Simulation summary

Cl1 I1 O2 Tl2 (Pmm2, No. 25) was studied in rVV10, where its conventional cell volume equals 145.6 Å³ and its number of formula units Z equals 1.